optB86b-vdW predicts that tetragonal titanium beryllide has a bulk modulus of 127 GPa. As measured, it has a bulk modulus of 117 GPa (D2b).
r2SCAN predicts that Ag5As (space group Amm2) has an elastic constant (C44) of 15.4 GPa, an elastic constant (C55) of 17.2 GPa and an elastic constant (C66) of 15.6 GPa.
r2SCAN+SOC predicts that ScNi2Ir (space group P4/mmm) has an orbital moments (spins along c, Ni) of 0.034 μB.
r2SCAN+rVV10 predicts that Mg2Sr3Sb4 (space group C2/m) has a volume of 31.7 Å³ per atom.
r2SCAN predicts that Fe2CaPN (space group Cmcm) (T = 300 K) has a frequency below which heat is carried (50%) of 97 cm-1 and a frequency below which heat is carried (90%) of 192 cm-1.
r2SCAN gives C migration by the interstitial mechanism in ZnO (wurtzite, charge +2) (remark: this method missed its lab check) a migration barrier (within the (0 0 1) plane) of 1.04 eV.
PBEsol predicts that a Te_Cl center in KO2Cl (space group Cmcm) (substitution level 1/8) (remark: doubtful: the result may have an error that comes from the set-up or the analysis) has a largest spin moment on one atom of 0.146 μB.
r2SCAN+rVV10 predicts that amorphous Zr-Hf-Nb-Sr-O (cation ratio Zr:Hf:Nb:Sr = 36:26:23:15) (remark: a learned potential made the glass; this method failed its lab check; its conductivities tend to be low) has a Allen-Feldman thermal conductivity at 300 K of 0.810 W/(m K) and a thermal diffusivity at 300 K of 0.342 mm²/s.
PET-OMAD-S (machine-learned potential) gives ZnCdMgS3 (space group Cm) (remark: without LO-TO splitting) a highest zone-center phonon of 348 cm⁻¹.
r2SCAN gives barium gallate (space group Ama2) a highest phonon frequency of 819 cm-1, a highest longitudinal phonon frequency at gamma of 812 cm-1, a mean phonon frequency of 332 cm-1, a Debye temperature of the mean phonon frequency of 636 K, a widest phonon gap of 100 cm-1 and a zero point energy of 61.7 meV/atom.
r2SCAN+rVV10 predicts that NaYTe2 (space group R-3m) has a formation energy of -1.58 eV per atom.
PBEsol predicts that ZrCa2O4 (space group I4/mmm) has a volume of 14.2 Å³ per atom.
r2SCAN+SOC gives SnLi6I8 (space group Fm-3m) a valence spin splitting of 0.00 meV, a valence spin splitting coefficient α of 0.00 eV Å, a conduction spin splitting of 0.00 meV and a conduction spin splitting coefficient α of 0.00 eV Å.
r2SCAN predicts that the O_N–F_i complex in wurtzite gallium(III) nitride (remark: O_N–F_i(+2) can rearrange into a lower defect) has a transition level above valence band (+2/0) of -0.49 eV.
r2SCAN+U gives PuTl2CsCl6 (space group P2_1/c) an other spins edge below the valence band top of 1.13 eV and an other spins edge above the conduction band bottom of 1.42 eV.
r2SCAN+SOC predicts that CoFe14Ge (space group Cmmm) has an orbital moments (spins along c, Co) of 0.067 μB and an orbital moments (spins along a, Co) of 0.065 μB.
r2SCAN gives Ga6Mn2P (space group Pmm2) a magnetic moment of 0.00 μB per atom.
r2SCAN predicts that AlPd4Ca2Si3 (space group P-4m2) has a colour CIELAB (L*) of 83, a colour CIELAB (a*) of 2, a colour CIELAB (b*) of 6 and a colour CIELAB (C*) of 6.
r2SCAN predicts that Sc4CON2 (space group I4/mmm) has a states at the Fermi level per eV per atom of its element (Sc 3d) of 0.014, a states at the Fermi level per eV per atom of its element (C 2p) of 0.038, a states at the Fermi level per eV per atom of its element (O 2p) of 0.002 and a states at the Fermi level per eV per atom of its element (N 2p) of 0.006.
r2SCAN predicts that NaLiMgO2 (space group P3m1) has a nearest neighbours (Li–O) of 1.91 Å, a nearest neighbours (Mg–O) of 1.97 Å and a nearest neighbours (Na–O) of 2.41 Å.
r2SCAN predicts that PbN3Cl (space group P2_1/m) has an electrons per atom (filled shells, Cl 3p) of 5.5 and a band centre from the valence band top (filled shells, Cl 3p) of -2.14 eV.
r2SCAN predicts that B2 HfRu (space group Pm-3m) has an elastic constant (C11) of 409 GPa, an elastic constant (C12) of 109 GPa and an elastic constant (C44) of 87.8 GPa.
r2SCAN gives LuY7O12 (space group I212121) a nearest neighbours (Lu–O) of 2.21 Å and a nearest neighbours (Y–O) of 2.24 Å.
r2SCAN gives a Cu_i center in V2TaC2 (space group R-3m) (remark: with one C atom pushed out of its site) a volume that one added Cu atom takes up of 10.5 Å³.